First-principles data

crystal; symmetry; method; calculated electronic band gap [eV]; experimental value
CrMnSe2Br; Pnma, #62; r2SCAN; 0.00; -
In2CdSe4; I-42m, #121; HSE06+D3; 1.79; In2CdSe4 (α): band gap 1.61 eV (83 K, indirect, unpolarized, photoconductivity)